TM run on (010) monoclinic ZrWMoN2 surface in Cc, 7.8 Å slab finished: D(E) averaged from about 0.2 eV below to about 0.2 eV above EF = 0.514 states/eV per atom
LDA run on tetragonal Au2CuZn in P4/mmm finished: D(E) averaged from about 0.2 eV below to about 0.2 eV above EF = 0.276 states/eV per atom